Calculated properties

Formula & Space group & Method & Result \\
\hline
Ra$_2$In$_2$O$_5$ & Ima2 & r²SCAN & effective electron mass in the a direction 0.21 mₑ; electron effective mass along b 0.24 mₑ; m$_e$*[001] 0.25 mₑ \\
AgRuF7 & P21/c & r²SCAN & electron effective mass along b 0.88 mₑ \\
calcium manganese oxide (CaMnO$_3$) & Pnma & r²SCAN+U & m$_e$*[001] 0.52 mₑ; effective electron mass in the a direction 0.54 mₑ; electron effective mass along b 0.88 mₑ \\
CsNpTeSe & R3m & r²SCAN+rVV10 & electron eff. mass (ab plane) 0.45 mₑ; m$_e$*[001] 1.4 mₑ \\
CdIn$_2$TiO$_6$ & R3 & r²SCAN & electron eff. mass (ab plane) 0.33 mₑ; m$_e$*[001] 0.47 mₑ \\
LiPdGeO$_4$ & Imma & r²SCAN & m$_e$*[001] 0.83 mₑ; electron effective mass along b 0.87 mₑ; effective electron mass in the a direction 1.2 mₑ \\
Rb5ErMo4O16 & P2/c & r²SCAN & m$_e$*[001] 9.2 mₑ; conduction-band effective mass along the bc-plane normal 23 mₑ \\
NaAgBrCl & P$\bar{6}$m2 & r²SCAN+rVV10 & electron eff. mass (ab plane) 0.28 mₑ; m$_e$*[001] 0.38 mₑ \\
C$_7$H$_4$CdN$_4$O$_3$ & P2$_1$/c & r²SCAN+rVV10 & m$_n$* at 7° to the bc-plane normal 5.9 mₑ; electron effective mass at 7° from the c axis 8.9 mₑ; electron effective mass along b 14 mₑ \\
monoclinic Na2DyHoTe4 & P2/m & r²SCAN+rVV10 & electron effective mass along a direction 3° from [100] 0.39 mₑ; electron effective mass along b 0.40 mₑ; electron effective mass in a direction tilted 3 degrees from the perpendicular to the ab plane 0.63 mₑ \\
Th$_2$CCl$_3$ & C2/m & r²SCAN+rVV10 & m$_n$* at 4° to the bc-plane normal 2.6 mₑ; electron effective mass along b 5.2 mₑ; electron effective mass at 4° from the c axis 8.6 mₑ \\
C$_{10}$H$_{21}$Br$_2$N$_3$ & P2$_1$ & r²SCAN+rVV10 & electron effective mass along b 3.3 mₑ; effective electron mass in the a direction 3.9 mₑ \\
ErW(CN)$_8$·4H$_2$O & P4/nmm & r²SCAN+rVV10 & electron eff. mass (ab plane) 46 mₑ; m$_e$*[001] 49 mₑ \\
Ag$_3$OsBr$_2$F$_6$ & C2/m & r²SCAN & effective electron mass at 14° to the [101] direction 29 mₑ \\
Li$_2$EuGeSeS$_3$ & Cm & r²SCAN & electron effective mass along a direction 7° from [100] 0.41 mₑ; effective electron mass m*$_e$ (⊥ to that direction) 0.52 mₑ \\
SrCa$_2$VCl$_8$ & P2/m & r²SCAN+U+rVV10 & electron effective mass at 13° from the c axis 5.4 mₑ; m$_n$* at 13° to the bc-plane normal 34 mₑ \\
Pb$_2$MnO$_2$Cl$_2$ & C2/m & r²SCAN+U+rVV10 & electron effective mass along a direction 10° from [100] 0.30 mₑ; electron effective mass along b 0.52 mₑ; electron effective mass in a direction tilted 10 degrees from the perpendicular to the ab plane 1.0 mₑ \\
MgHgSn2As4 & I-4 & r²SCAN+rVV10 & electron eff. mass (ab plane) 0.027 mₑ; m$_e$*[001] 0.028 mₑ \\
Cs$_2$TlCd$_2$F$_7$ & I4/mmm & r²SCAN & electron eff. mass (ab plane) 0.62 mₑ; m$_e$*[001] 0.59 mₑ \\
Rb$_2$SrZn$_2$O$_4$ & C2/m & r²SCAN & electron effective mass along b 0.34 mₑ; electron effective mass along a direction 10° from [100] 0.36 mₑ; electron effective mass in a direction tilted 10 degrees from the perpendicular to the ab plane 0.41 mₑ \\
K$_3$CrRh$_2$Se$_6$ & C2/m & r²SCAN & effective electron mass in the a direction 0.45 mₑ; electron effective mass along b 0.49 mₑ; m$_e$* (⊥ ab) 1.1 mₑ \\
C$_4$H$_4$N$_6$O$_2$ & P2$_1$/c & r²SCAN+rVV10 & electron effective mass along b 1.3 mₑ; m$_e$*[001] 3.1 mₑ \\
Pb$_2$InUS$_6$ & R3 & r²SCAN+rVV10 & electron eff. mass (ab plane) 1.9 mₑ; m$_e$*[001] 13 mₑ \\
Ba$_2$AgPuO$_6$ & C2/m & r²SCAN & electron effective mass in a direction tilted 3 degrees from the perpendicular to the ab plane 8.0 mₑ; electron effective mass along a direction 3° from [100] 9.4 mₑ; electron effective mass along b 10 mₑ \\